Computed values

| formula | symmetry | functional | mean sound velocity (Debye average) [km s⁻¹] | longitudinal sound velocity along the fastest direction [km s⁻¹] | minimum sound velocity over all directions [km s⁻¹] | longitudinal acoustic impedance of the polycrystalline aggregate [MRayl] | minimum lattice thermal conductivity at 300 K (Cahill model) [W m⁻¹ K⁻¹] |
|---|---|---|---|---|---|---|---|
| orthorhombic AgHg₂BS₄ | Pmn2₁ | r2SCAN | 2.05 | 4.25 | 1.69 | 24.9 | 0.53 |